Simulation summary

hexagonal PtSn was studied in PET-OMat-S (machine-learned potential), where its unit-cell volume (4 atoms) equals 83.20 Å³. Within r²SCAN, Sc2SnTe4 [Cmmm] is found to have a cell volume of 419.8 Å³ and a number of formula units Z of 2.